{"compound": "V2MoWO10", "space_group": "P-4", "method": "r2SCAN+D3(BJ)", "remark": "not the ground state; doubtful: two programs disagree under rVV10", "lattice constant c [Å]": 4.230}
{"compound": "rhombohedral BiBaSeS", "space_group": "R3m", "method": "r²SCAN", "remark": "doubtful", "lattice constant c [Å]": 18.82}
{"compound": "trigonal LaCaNaBr₆", "space_group": "P3", "system": "biaxial ε_∥ = -1.5%, (112̄0) plane", "method": "r²SCAN", "lattice constant c [Å]": 4.505, "density [g/cm³]": 4.501, "mean distance to the nearest neighbour [Å]": 3.037, "shortest distance from Ca to its first shell of neighbours [Å]": 3.078, "longest distance from Ca to its first shell of neighbours [Å]": 3.273, "strain normal to the (11-20) plane [%]": 1.739}
{"compound": "hexagonal Ta₄CaO₁₁", "space_group": "P6₃22", "method": "GGA-PBE", "lattice constant c [Å]": 12.367, "lab value": "a = 6.213, c = 12.265 Å (powder, Guinier X-ray diffraction)"}